Simulation summary

Calculations on GaCuTeSe (Cc) with HSE06 yield a clamped-ion dielectric permittivity ε(∞) of 8.77, a refractive index n of 2.96, a birefringence of 0.046, a below-gap reflectance of 0.245 and an electronic polarizability α_e of 16.6 Å³ per formula unit.